Computed values

Formula; Space group; Theory; Remark; Result
Ca2NiPd3Sb4; P-4m2; r²SCAN; -; calculated band gap with SOC 0.00 eV
MgZnCo4S8; F-43m; r²SCAN; -; "distance between the nearest cobalt and sulfur atoms 2.26 angstrom; distance between the nearest zinc and sulfur atoms 2.34 angstrom; distance between the nearest magnesium and sulfur atoms 2.38 angstrom"
2D heterostructure SnS/SnSe2; -; r2SCAN+rVV10; unreliable, as it has next to no gap; "E_b 18.2 meV/Å²; interface spacing 3.31 angstrom; interface dipole (ID) -0.556 eV"
kamiokite (Fe2Mo3O8); -; r2SCANh; -; enthalpy of formation -1.94 eV/atom
hexagonal SrPd2Pt3; P6/mmm; r²SCAN; -; mean imaginary dielectric constant ε₂ due to interband transitions at wavelengths of 800 to 2500 nm 40
monoclinic NiRh2Pt6; C2/m; r²SCAN; -; "avg. Bader charge (Ni) 0.52 e; avg. Bader charge (Rh) 0.17 e; avg. Bader charge (Pt) -0.14 e"
MoNi3; Pmmn; r²SCAN; -; bulk modulus B 256 GPa
BiMnO3; Pnma; r2SCAN+U; -; absolute value of the spin moment μ_S at the Mn site (SOC included) 3.40 μ_B